DFT results

## TaSSe (#160)
PET-OMat-S (machine-learned potential) results
remark: doubtful: it includes the strain energy of another functional's geometry
formation energy: -0.93 eV/atom

## Sn$_2$AgNi$_4$Sb (#139)
SOGGA11 results
formation energy: 0.04 eV/atom